| formula | space group | system | experiment | theory | remark | result |
|---|---|---|---|---|---|---|
| Mg2HgSe3 | Cc | - | - | r2SCAN+rVV10 | without LO-TO splitting | maximum zone-center phonon frequency (no LO-TO splitting) 303 1/cm |
| La4AsPBr4 | C2/m, monoclinic | - | - | rVV10 | - | incompressibility 31 GPa |
| Cd3HgSe4 | R3m | - | - | r2SCAN0 | - | computed direct gap E_g,dir 1.750 eV |
| LiSr2GeH | P21/m, monoclinic | - | - | DFT (r2SCAN) | - | shortest Li–H bond length 1.85 Å; shortest Sr–H bond length 2.49 Å; shortest Li–Ge bond length 2.69 Å; shortest Li–Sr bond length 3.03 Å |
| HfP2O6Cl2 | P-3m1, trigonal | - | - | vdW-DF-C09 | doubtful: it relaxed to a cell whose proportions differ from the given one's by over 8% | enthalpy of formation -2.47 eV/atom |
| MnIBr | P21/c, monoclinic | - | - | r2SCAN+U+rVV10 | - | energy above the hull (EAH) 8 meV atom⁻¹; theoretical density 4.70 g/cm3; E_form (SOC) -1.034 eV/atom |
| InGaAs2O8 | P-1, triclinic | - | - | DFT-LDA | - | volume 10.1 Å³ per atom |
| A-site-ordered perovskite NaCu3V4O12 | - | - | - | DFT (r2SCAN) | - | main component V_zz of the EFG tensor at Na 0.00 ×10²¹ V/m²; main component V_zz of the EFG tensor at Cu -5.87 ×10²¹ V/m²; (V_xx − V_yy)/V_zz at the Cu site 0.11; magnitude of e²qQ/h at the Cu site 31.2 MHz; Cu NQR frequency ν_NQR (highest line) 15.6 MHz; main component V_zz of the EFG tensor at V 1.33 ×10²¹ V/m² |
| Rh2TiAl | Fm-3m, cubic | - | - | DFT (r2SCAN) | - | ε_1 at 633 nm 14; imaginary relative permittivity (2nk) at 633 nm 18 |
| Ca5ZnO6 | C2/m, monoclinic | - | - | DFT (r2SCAN) | - | stiffness coefficient c46 -11.2 GPa |
| Mg2Co5ZnB2 | P4/mbm, tetragonal | - | - | DFT (r2SCAN) | - | Fermi-level DOS projected onto Co 3d orbitals (per eV per Co atom) 0.60; Fermi-level DOS projected onto Zn 3d orbitals (per eV per Zn atom) 0.015; Fermi-level DOS projected onto B 2p orbitals (per eV per B atom) 0.13 |
| Fm-3m Co2MnSi(110)/P4/mmm MnPt(110) interface | - | - | - | r2SCAN+rVV10 | - | separation work 4.07 J/m²; shortest distance across the interface 2.33 Å; contact potential V_c 0.198 eV |
| La2GeWO8 | I-4, tetragonal | - | - | DFT (r2SCAN) | - | Kurtz–Perry effective second-harmonic generation coefficient d_KP 2.65 pm/V; largest nonlinear optical coefficient d with fundamental and second harmonic polarised in the same direction 3.62 pm/V; Miller's delta 0.085 pm/V |
| K3TiS3 | C2/m | - | - | r2SCAN + SOC | - | energy separation of the spin-split valence bands 0.00 meV; coefficient α of the SOC-induced valence-band spin splitting 0.00 eV Å; spin splitting of the conduction band 0.00 meV; spin-splitting coefficient α for conduction electrons 0.00 eV Å |
| chalcopyrite CuGaS2 | - | - | - | r2SCAN + SOC | - | 900 K thermoelectric power (TEP) without doping -489 uV/K |
| W2MoPt | Pmmm, orthorhombic | - | - | DFT (PBEsol) | - | volume 15.4 Å³ per atom |
| MoIr2Zn2 | Cmmm, orthorhombic | - | - | DFT (r2SCAN) | - | density of states at the Fermi level with spin-orbit coupling 0.44 per eV per atom |
| La15Mg4In | P4/mmm | - | - | DFT (r2SCAN) | - | product of resistivity and electron mean free path along the least favourable axis 17.8 ×10⁻¹⁶ Ω m² |
| CdAlNpO6 | P-31c | - | - | DFT (r2SCAN) | - | computed minimum direct band gap with spin-orbit coupling 0.91 eV |
| FrPtTeO6 | P312, trigonal | - | - | DFT (r2SCAN) | - | site-projected magnetic moment of Pt 0.30 Bohr magnetons |
| Pd9PtIn2 | P4/mmm | - | - | DFT (r2SCAN) | - | ε_1 at 633 nm -10; imaginary relative permittivity (2nk) at 633 nm 17 |
| amorphous Ge0.6Al0.4O1.8 on 4H-SiC | - | - | - | r2SCAN with hybrid band edges | a learned potential made the glass | hole tunneling barrier 3.322 eV |
| SmIr2Si2 | I4/mmm | - | - | DFT (r2SCAN) | - | average linear thermal expansion coefficient at 1000 K 7.6 ×10⁻⁶ K⁻¹; average linear thermal expansion coefficient at 1300 K 7.6 ×10⁻⁶ K⁻¹ |
| IrAl3(010) | Pnma, orthorhombic | 11.5 Å thick film | - | DFT (PBEsol) | - | vacuum work function 3.74 eV |
| alpha-Gd2S3 | - | calculated at 600 K | - | DFT (r2SCAN) | - | phonon frequency below which 50% of the heat is carried for a grain size of 100 nm 57 1/cm; phonon frequency below which 90% of the heat is carried for a grain size of 100 nm 133 1/cm |
| Tl2MnF4 | I4/mmm, tetragonal | - | - | r2SCAN+U | - | antiferromagnetic transition temperature 29 K; magnetic transition temperature from mean-field theory (MFT) 72 K; Curie–Weiss temperature -76 K; magnon bandwidth W 7.4 meV; largest spin-wave velocity 3.3 km/s |
| SrBi2Ta2O9 | Aea2, orthorhombic | - | SrBi2Ta2O9 (orthorhombic layered perovskite, Cmc21): density = 8.785 g/cm³ (theoretical density from lattice constants) | DFT (r2SCAN) | - | energy above the hull (EAH) 5 meV atom⁻¹; atomisation energy per atom 6.01 eV/atom; theoretical density 8.61 g/cm3; E_form (SOC) -2.528 eV/atom |
| Y2AlN3 | Immm, orthorhombic | biaxially strained by +2.4% in the (010) plane | - | DFT (PBEsol) | without LO-TO splitting | maximum zone-center phonon frequency (no LO-TO splitting) 544 1/cm |
| MgLaAg2Zn2 | P-3m1, trigonal | - | - | DFT (PBEsol) | - | volume 20.2 Å³ per atom |
| Li3InGa2O6 | C2/m, monoclinic | interstitial hydrogen atom (H_i) | - | the study of a defect in HSE06 (with r2SCAN+rVV10's lattice and size correction) | - | formation energy of interstitial H⁺ at the valence band maximum (HSE06, relative to H2 gas) -2.02 eV |
| Nb5Pd | P4/mmm, tetragonal | - | - | DFT (PBEsol) | - | density of states within about 0.2 eV of the Fermi energy 1.067 states/eV per atom |
| Rb2(O2)Br2 | P-3m1, trigonal | - | - | r2SCAN+rVV10 | - | magnetic moment per atom 0.17 Bohr magnetons per atom |